DFT results

When RhInMgO$_{4}$ (space group P4$_{1}$22, tetragonal) is calculated with r2SCAN, the EFG tensor eigenvalue V$_{zz}$ for Mg is -0.043 ×10²¹ V/m², the quadrupole asymmetry parameter for magnesium is 0.39, the size of the Mg NMR quadrupolar coupling C$_{Q}$ is 0.208 MHz, the highest Mg NQR frequency is 0.061 MHz, the EFG tensor eigenvalue V$_{zz}$ for In is -3.20 ×10²¹ V/m² and the quadrupole asymmetry parameter for indium is 0.42. We ran r2SCAN on ZnRhSc$_{4}$ (space group F$\bar{4}$3m, cubic) and found that its wavelength of the reflectance dip is 430 nm and its reflectivity at the dip is 44 %. When the (100) cubic zirconium carbide surface is calculated with r2SCAN, the H adsorption energy (r2SCAN) is -0.62 eV, the E$_{ads}$ of OH (r2SCAN) is -0.103 eV and the difference in adsorption energy (H minus OH) at the r2SCAN level is -0.52 eV. When In$_{2}$Y$_{5}$O$_{2}$ (space group Imma, orthorhombic) is calculated with linear response in r2SCAN, the electron-phonon coupling strength is 0.34. We ran PBEsol on gadolinium trihydride (space group P6$_{3}$/mmc, hexagonal) ((0001) in-plane biaxial strain of +2%) and found that its a-axis lattice constant is 3.754 Å, its cell length c is 6.552 Å, its volumetric mass density is 6.657 g/cc, its mean nearest-neighbour distance is 2.085 Å, its shortest H nearest-neighbour distance is 2.002 Å and its maximum distance from H to its first-shell neighbors is 2.514 Å. When unstrained GdH3 (Na3As type, P63/mmc) is measured, a = 3.75, c = 6.69 Å. When unstrained GdH3 (hexagonal) is measured, the density is 6.57 g/cm³. We ran MGGAC on CoCaSb$_{2}$ (space group P4/nmm, tetragonal) and found that its theoretical bandgap is 0.00 eV. We ran r2SCAN on CaLaIrCu (space group Amm2) and found that its EFG tensor eigenvalue V$_{zz}$ for Cu is -6.65 ×10²¹ V/m², its quadrupole asymmetry parameter for copper is 0.36, its size of the Cu NMR quadrupolar coupling C$_{Q}$ is 35.4 MHz and its highest Cu NQR frequency is 18.1 MHz. When NaRbS (space group P4/nmm, tetragonal) is calculated with HSE06@PBE, the theoretical bandgap is 3.46 eV.